First-principles data

Ti2PSe2 (space group R-3m)
functional: r²SCAN+D3(BJ)
conventional cell volume (hexagonal axes): 283.6 Å³
number of formula units Z: 3

Zn5S2Se2Te (space group Imm2)
functional: r²SCAN+rVV10
conventional cell volume (20 atoms): 444.0 Å³
volume per atom: 22.20 Å³

BaRh2Ga (space group R-3m)
functional: DFT-HSE06
conventional cell volume (hexagonal axes, 12 atoms): 285.1 Å³

Ca2PdCu3Sn4 (space group P-4m2)
functional: DFT-r2SCAN
conventional cell volume (10 atoms): 214.1 Å³
volume per atom: 21.41 Å³